Computed values

Task: estimate the r2SCAN result for Ge3Sb4 in Fd-3m.
Answer: cell volume V (56 atoms) 1597 Å³

Q: What does LDA give for 3R-NbSe2 in R3m?
A: The cell volume V (hexagonal axes, 9 atoms) is 183.3 Å³.

Q: What does PBEsol give for CdHgS2 in P3m1?
A: The cell volume V is 100.2 Å³, the number of formula units Z is 1 and the volume per atom is 25.04 Å³.

Q: What does r2SCAN+rVV10 give for orthorhombic C10H18N4O2 in P2_12_12, #18?
A: The cell volume V is 520.9 Å³ and the number of atoms in the cell is 68.